Computed values

Calculations on AgPt6Zr in P4/mmm with DFT (r2SCAN) yield a volume of the conventional unit cell of 127.9 Å³ and a number of atoms in the cell of 8.
With DFT (PBEsol), we obtain for Zr2TiHfO8 in I-42m a volume of the conventional unit cell of 259.9 Å³ and a number of formula units Z of 2.
With hybrid DFT (HSE06), we obtain for Si2CP4 in Aea2 a volume of the conventional unit cell (28 atoms) of 582.0 Å³ and a volume per atom of 20.79 Å³.
With DFT (r2SCAN), we obtain for Sn2HfSiO8 in Pmm2 a volume of the conventional unit cell (Z = 2) of 267.3 Å³.
Calculations on Ni2Sr2O5 in P4/mmm with DFT (PBE) yield a volume of the conventional unit cell of 112.2 Å³ and a number of formula units Z of 1.
Calculations on CrMn11Se12 in C2/m with hybrid DFT (HSE06) yield a volume of the conventional unit cell of 969.1 Å³ and a number of atoms in the cell of 48.
Calculations on BaAl2S2Se2 in Cccm with hybrid DFT (HSE06) yield a volume of the conventional unit cell of 773.9 Å³ and a number of formula units Z of 4.
With HISS+SOC, we obtain for L12 Pt3Pb in Pm-3m a volume of the conventional unit cell (4 atoms) of 66.80 Å³ and a volume per atom of 16.70 Å³.
Calculations on Ti2Cu3Ga in P2/m with hybrid DFT (HSE06) (remark: doubtful) yield a volume of the conventional unit cell (6 atoms) of 85.59 Å³.
With r²SCAN+rVV10, we obtain for In2ZnS4 in P3m1 a volume of the conventional unit cell (Z = 1) of 158.8 Å³.
Calculations on SiWO5 in I4mm with LDA+U yield a volume of the conventional unit cell (Z = 2) of 204.3 Å³ and a volume per atom of 14.60 Å³.
With EAM (force field), we obtain for Ti5Ni3 in P4/mmm a volume of the conventional unit cell of 120.5 Å³ and a number of atoms in the cell of 8.